DFT results

## cubic perovskite lead titanate
LDA results
volume of the conventional unit cell: 58.73 Å³
number of atoms in the cell: 5
volume per atom: 11.75 Å³

## KMgTeCl (P21/c)
r²SCAN+rVV10 results
conventional cell volume (Z = 4): 477.1 Å³

## ScTaC2 (R-3m)
PET-MAD-S 1.6 (machine-learned potential) results
conventional cell volume (hexagonal axes, Z = 3): 141.3 Å³
volume per atom: 11.77 Å³

## CuAg (P-3m1)
GGA-PBEsol results
volume of the conventional unit cell (Z = 2): 56.91 Å³

## Hf5BN4 (I4/m)
r²SCAN+rVV10+SOC results
conventional cell volume (Z = 2): 238.6 Å³

## Si4CGe3 (Amm2)
GGA-PBEsol results
conventional cell volume: 292.2 Å³
number of atoms in the cell: 16

## Ba3Ti3O6(BO3)2 (P-62m)
r²SCAN results
cell volume: 255.8 Å³
number of formula units Z: 1

## Ce2AsN2 (I4/mmm)
r²SCAN results
unit cell volume: 194.7 Å³
number of atoms in the cell: 10

## WNb2 (P-1)
MACE-MPA-0 (machine-learned potential) results
unit cell volume (6 atoms): 104.5 Å³
volume per atom: 17.41 Å³

## Pb4Se3Te (Fmmm)
GGA-PBEsol results
unit cell volume: 1899 Å³
number of formula units Z: 8
volume per atom: 29.67 Å³

## GeMoSe3Te (Pm)
LDA results
cell volume: 135.2 Å³
number of atoms in the cell: 6

## ZnIn2Te2Se2 (Fmm2)
PBE+D3(BJ) results
unit cell volume: 857.8 Å³
number of atoms in the cell: 28

## CrTe7S7O29(SO3) (P1)
r²SCAN results
cell volume: 716.2 Å³
number of atoms in the cell: 48

## monoclinic lanthanum tantalate
GGA-PBEsol results
volume of the unit cell: 322.4 Å³
number of formula units Z: 4

## Cs2LuInI6 (I4/mmm)
r²SCAN results
conventional cell volume (20 atoms): 990.4 Å³

## ZnBe2N2 (P-3m1)
r²SCAN results
cell volume V: 83.20 Å³
number of atoms in the cell: 10
volume per atom: 8.320 Å³